Calculated properties

When hexagonal GeVS2 [P63/mmc] is calculated with r²SCAN, the ε2^inter(3 eV) is 8.5 and the ε2^inter(5 eV) is 15.
When rhombohedral ordered ScSe0.5S0.5 [R3m] is calculated with r²SCAN, the ε2^inter(0.5 eV) is 64, the ε2^inter(0.75 eV) is 54, the ε2^inter(1 eV) is 33, the ε2^inter(1.25 eV) is 22, the ε2^inter(1.5 eV) is 19 and the ε2^inter(2 eV) is 8.0.
When orthorhombic Ru5Sc6Si [Cmmm] is calculated with r²SCAN, the ε2^inter(3 eV) is 15 and the ε2^inter(5 eV) is 12.
When hexagonal ZnTi5 [P-62m] is calculated with r²SCAN, the ε2^inter(3 eV) is 16 and the ε2^inter(5 eV) is 5.5.
We ran r²SCAN on tetragonal Zn5Cu3La2 [P-4m2] and found that its ε2^inter(3 eV) is 7.5 and its ε2^inter(5 eV) is 6.6.
When tetragonal SnZrAu2 [P4/mmm] is calculated with r²SCAN, the ε2^inter(0.5 eV) is 38, the ε2^inter(0.75 eV) is 34, the ε2^inter(1 eV) is 26, the ε2^inter(1.25 eV) is 19, the ε2^inter(1.5 eV) is 17 and the ε2^inter(2 eV) is 20.
When rhombohedral Cu4SiP10 [R3m] is calculated with r²SCAN, the ε2^inter(0.5 eV) is 0.45, the ε2^inter(0.75 eV) is 0.49, the ε2^inter(1 eV) is 2.8, the ε2^inter(1.25 eV) is 3.7, the ε2^inter(1.5 eV) is 7.3 and the ε2^inter(2 eV) is 9.8.
When trigonal PtIr2Rh2 [P-3m1] is calculated with r²SCAN, the ε2^inter(3 eV) is 20 and the ε2^inter(5 eV) is 5.1.
When tetragonal Ga2Pd5Y [I4/mmm] is calculated with r²SCAN, the ε2^inter(3 eV) is 18 and the ε2^inter(5 eV) is 8.1.
We ran r2SCAN+rVV10 on monoclinic BiAlBa2As [P21/m] and found that its ε2^inter(3 eV) is 9.5 and its ε2^inter(5 eV) is 6.9.
We ran r²SCAN on orthorhombic PtIrMnTa [Pmmm] and found that its ε2^inter(0.5 eV) is 32, its ε2^inter(0.75 eV) is 23, its ε2^inter(1 eV) is 20, its ε2^inter(1.25 eV) is 21, its ε2^inter(1.5 eV) is 23 and its ε2^inter(2 eV) is 25.
When hexagonal ZrHf2B6 [P6/mmm] is calculated with r²SCAN, the ε2^inter(0.5 eV) is 17, the ε2^inter(0.75 eV) is 22, the ε2^inter(1 eV) is 26, the ε2^inter(1.25 eV) is 27, the ε2^inter(1.5 eV) is 26 and the ε2^inter(2 eV) is 21.
When cubic Pt3Co [Pm-3m] is calculated with r²SCAN, the ε2^inter(3 eV) is 14 and the ε2^inter(5 eV) is 5.6.
When cubic RhCoZrMg [F-43m] is calculated with r²SCAN, the ε2^inter(3 eV) is 16 and the ε2^inter(5 eV) is 9.4.
When MgHfCu2 [P4/mmm] is calculated with r²SCAN, the ε2^inter(3 eV) is 8.1 and the ε2^inter(5 eV) is 8.2.
We ran r²SCAN on tetragonal Al8Rh4Y [I4/mmm] and found that its ε2^inter(3 eV) is 8.8 and its ε2^inter(5 eV) is 9.6.
When cubic Ni4MnZr [F-43m] is calculated with r²SCAN, the ε2^inter(3 eV) is 15 and the ε2^inter(5 eV) is 9.0.
When Y2RuSi2 [P4/mbm] is calculated with r²SCAN, the ε2^inter(3 eV) is 11 and the ε2^inter(5 eV) is 9.1.
We ran r²SCAN on tetragonal InAuHf4 [P4/mmm] and found that its ε2^inter(0.5 eV) is 55, its ε2^inter(0.75 eV) is 33, its ε2^inter(1 eV) is 24, its ε2^inter(1.25 eV) is 26, its ε2^inter(1.5 eV) is 26 and its ε2^inter(2 eV) is 25.
When trigonal Pt9Ca3GeB2 [P-3m1] is calculated with r²SCAN, the ε2^inter(0.5 eV) is 39, the ε2^inter(0.75 eV) is 27, the ε2^inter(1 eV) is 29, the ε2^inter(1.25 eV) is 23, the ε2^inter(1.5 eV) is 25 and the ε2^inter(2 eV) is 27.
We ran r²SCAN on tetragonal SnMg2LaN [P4/mmm] and found that its ε2^inter(0.5 eV) is 16, its ε2^inter(0.75 eV) is 11, its ε2^inter(1 eV) is 11, its ε2^inter(1.25 eV) is 12, its ε2^inter(1.5 eV) is 13 and its ε2^inter(2 eV) is 14.
We ran r²SCAN on tetragonal SnZn2Au2 [I4/mmm] and found that its ε2^inter(3 eV) is 9.9 and its ε2^inter(5 eV) is 4.9.
We ran r²SCAN on tetragonal IrRuCaGe2 [I-4m2] and found that its ε2^inter(3 eV) is 11 and its ε2^inter(5 eV) is 8.0.
We ran r²SCAN on Sr2Pt4CuAl3 [P-4m2] and found that its ε2^inter(3 eV) is 7.8 and its ε2^inter(5 eV) is 4.3.
When La2Ga2Se [R-3m] is calculated with r2SCAN+rVV10, the ε2^inter(0.5 eV) is 17, the ε2^inter(0.75 eV) is 18, the ε2^inter(1 eV) is 13, the ε2^inter(1.25 eV) is 13, the ε2^inter(1.5 eV) is 17 and the ε2^inter(2 eV) is 18.
When rhombohedral Hf6ON [R-3] is calculated with r²SCAN, the ε2^inter(3 eV) is 15 and the ε2^inter(5 eV) is 6.4.
When orthorhombic Ni2LaSr [Amm2] is calculated with r²SCAN, the ε2^inter(0.5 eV) is 61, the ε2^inter(0.75 eV) is 35, the ε2^inter(1 eV) is 27, the ε2^inter(1.25 eV) is 23, the ε2^inter(1.5 eV) is 20 and the ε2^inter(2 eV) is 17.
We ran r²SCAN on trigonal MnZrSb2 [P-3m1] and found that its ε2^inter(3 eV) is 12 and its ε2^inter(5 eV) is 9.7.
We ran r²SCAN on orthorhombic Pt3Rh2Ta3 [Immm] and found that its ε2^inter(0.5 eV) is 90, its ε2^inter(0.75 eV) is 66, its ε2^inter(1 eV) is 31, its ε2^inter(1.25 eV) is 27, its ε2^inter(1.5 eV) is 26 and its ε2^inter(2 eV) is 33.
When rhombohedral ordered Ba0.75Sr0.25Al2 [R3m] is calculated with r²SCAN, the ε2^inter(0.5 eV) is 53, the ε2^inter(0.75 eV) is 54, the ε2^inter(1 eV) is 32, the ε2^inter(1.25 eV) is 28, the ε2^inter(1.5 eV) is 29 and the ε2^inter(2 eV) is 17.
When Sc6IrAg5 [Cmmm] is calculated with r²SCAN, the ε2^inter(3 eV) is 8.5 and the ε2^inter(5 eV) is 6.7.
When tetragonal Ga2Co5Ti [I4/mmm] is calculated with r²SCAN, the ε2^inter(0.5 eV) is 33, the ε2^inter(0.75 eV) is 29, the ε2^inter(1 eV) is 37, the ε2^inter(1.25 eV) is 32, the ε2^inter(1.5 eV) is 31 and the ε2^inter(2 eV) is 24.